{"compound": "Tl2Cu2Hf3Se8", "space_group": "C2/m", "method": "r2SCAN+rVV10", "net magnetic moment [μB/formula unit]": 0.00}
{"compound": "cubic SrTaO3", "method": "r2SCAN", "total spin moment per formula unit [μB]": 0.00}
{"compound": "cubic BAs", "method": "r2SCAN", "magnetic moment per formula unit [μB]": 0.00}
{"compound": "BaEuIr2Ge6", "space_group": "Amm2", "method": "PBEsol", "remark": "another spin order may be lower", "total spin moment [μB/formula unit]": 6.73}
{"compound": "gadolinium gallium garnet (Gd3Ga5O12)", "method": "r2SCAN", "remark": "the magnetic order is undecided", "magnetic moment [μB per formula unit]": 0.00}
{"compound": "Ca2La2AlSi3", "space_group": "Imm2", "method": "PBEsol", "net moment per formula unit [μB]": 0.00}
{"compound": "CsNbO3", "space_group": "P21/c", "method": "r2SCAN", "total spin moment per formula unit [μB]": 0.00}
{"compound": "BaPd(NO2)4·H2O", "space_group": "P21/c", "method": "r2SCAN", "magnetic moment [μB per formula unit]": 0.00}
{"compound": "Y2PdSi2", "space_group": "C2/m", "method": "r2SCAN", "magnetic moment [μB/formula unit]": 0.62}
{"compound": "Sr3Mg2Al9", "space_group": "Immm", "method": "r2SCAN", "total magnetic moment per formula unit [μB]": 0.00}
{"compound": "MnTe2", "space_group": "Pa-3", "method": "RPBE", "remark": "other calculations of this phase find no net moment", "total spin moment [μB per formula unit]": 2.34}
{"compound": "Li2BaSnSe4", "space_group": "Ama2", "method": "HSE06+D3", "magnetic moment [μB per formula unit]": 0.00}
{"compound": "Li2B2S5", "space_group": "Cmcm", "method": "r2SCAN", "magnetic moment [μB per formula unit]": 0.00}
{"compound": "Mg3Fe4Al2", "space_group": "P-1", "method": "PBE", "remark": "another spin order may be lower", "magnetic moment per formula unit [μB]": 7.49}
{"compound": "orthorhombic perovskite NaTaO3", "space_group": "Pnma", "method": "r2SCAN", "magnetic moment per formula unit [μB]": 0.00}
{"compound": "ZrSiBr2F6", "space_group": "P-421m", "method": "r2SCAN", "magnetic moment [μB/formula unit]": 0.00}